Simulation summary

Crystal & Space group & Theory & Result \\
\hline
Sc2MgPd4Ga & P4/mmm & DFT (r2SCAN) & maximum ρλ over the transport axes 9.93 ×10⁻¹⁶ Ω m² \\
SrNiIrAs2 & I-4m2 & DFT (r2SCAN) & maximum ρλ over the transport axes 16.1 ×10⁻¹⁶ Ω m²; spin polarization of the current 11 % \\
CuMg6Rh2 & #164 & DFT (r2SCAN) & maximum ρλ over the transport axes 12.5 ×10⁻¹⁶ Ω m² \\
AlLa2Pd6 & #166 & DFT (r2SCAN) & maximum ρλ over the transport axes 23.3 ×10⁻¹⁶ Ω m² \\
ordered AuIn0.5Ga1.5 & #115 & DFT (r2SCAN) & maximum ρλ over the transport axes 11.5 ×10⁻¹⁶ Ω m² \\
Sr2Pd2As & C2/m & r2SCAN+rVV10 & maximum ρλ over the transport axes 151 ×10⁻¹⁶ Ω m² \\
PdPt3V12 & #47 & DFT (r2SCAN) & maximum ρλ over the transport axes 20.1 ×10⁻¹⁶ Ω m² \\
Ba4Ga2Mg3 & #12 & DFT (r2SCAN) & maximum ρλ over the transport axes 58.2 ×10⁻¹⁶ Ω m²; spin polarization of the current 1 % \\
Ca13Ga14 & #12 & DFT (r2SCAN) & maximum ρλ over the transport axes 72.1 ×10⁻¹⁶ Ω m² \\
Hf4Ir2Rh & #166 & DFT (r2SCAN) & maximum ρλ over the transport axes 15.5 ×10⁻¹⁶ Ω m² \\
Mn5Al & C2/m & DFT (r2SCAN) & maximum ρλ over the transport axes 29.7 ×10⁻¹⁶ Ω m² \\
C6La2Y & #12 & DFT (r2SCAN) & maximum ρλ over the transport axes 15.6 ×10⁻¹⁶ Ω m² \\
Mn2Ni & #62 & DFT (r2SCAN) & maximum ρλ over the transport axes 43.3 ×10⁻¹⁶ Ω m² \\
Al4Ga3Zn2 & #12 & DFT (r2SCAN) & maximum ρλ over the transport axes 7.10 ×10⁻¹⁶ Ω m² \\
Co2TaGa & P63/mmc & DFT (r2SCAN) & maximum ρλ over the transport axes 43.5 ×10⁻¹⁶ Ω m² \\
MnNi9Ta2 & #123 & DFT (r2SCAN) & maximum ρλ over the transport axes 119 ×10⁻¹⁶ Ω m² \\
CuLa2Rh4Sn3 & #115 & DFT (r2SCAN) & maximum ρλ over the transport axes 37.0 ×10⁻¹⁶ Ω m² \\
CuHf4Ni3 & #25 & DFT (r2SCAN) & maximum ρλ over the transport axes 25.4 ×10⁻¹⁶ Ω m² \\
Ca2LaPtSr & #123 & DFT (r2SCAN) & maximum ρλ over the transport axes 39.3 ×10⁻¹⁶ Ω m² \\
Y2ZnAl3 & Fmmm & DFT (r2SCAN) & maximum ρλ over the transport axes 19.2 ×10⁻¹⁶ Ω m² \\
AlSb3V2 & #115 & DFT (r2SCAN) & maximum ρλ over the transport axes 96.4 ×10⁻¹⁶ Ω m² \\
AlNi4Si & #26 & DFT (r2SCAN) & maximum ρλ over the transport axes 30.2 ×10⁻¹⁶ Ω m² \\
Ba6Pt2Rh & #58 & DFT (r2SCAN) & maximum ρλ over the transport axes 113 ×10⁻¹⁶ Ω m² \\
Cu2Ni5Zn2 & #12 & DFT (r2SCAN) & maximum ρλ over the transport axes 14.2 ×10⁻¹⁶ Ω m²; spin polarization of the current 37 % \\
N3Sc2Zr & #71 & DFT (r2SCAN) & maximum ρλ over the transport axes 15.4 ×10⁻¹⁶ Ω m² \\
AgMg4Sc5 & #123 & DFT (r2SCAN) & maximum ρλ over the transport axes 17.4 ×10⁻¹⁶ Ω m²; spin polarization of the current -6 % \\
ordered MnGa0.5Al0.5 & #123 & DFT (r2SCAN) & maximum ρλ over the transport axes 27.6 ×10⁻¹⁶ Ω m² \\
NaPdH2 & P4/mmm & DFT (r2SCAN) & maximum ρλ over the transport axes 29.3 ×10⁻¹⁶ Ω m² \\
YIn3Te4 & R-3m & r2SCAN+rVV10 & maximum ρλ over the transport axes 179 ×10⁻¹⁶ Ω m² \\
LaRuIn4 & Pmma & DFT (r2SCAN) & maximum ρλ over the transport axes 32.5 ×10⁻¹⁶ Ω m² \\
Au5Ba2Pd5 & #47 & DFT (r2SCAN) & maximum ρλ over the transport axes 45.3 ×10⁻¹⁶ Ω m² \\
Ca4Ga2N & I41/amd & DFT (r2SCAN) & maximum ρλ over the transport axes 104 ×10⁻¹⁶ Ω m² \\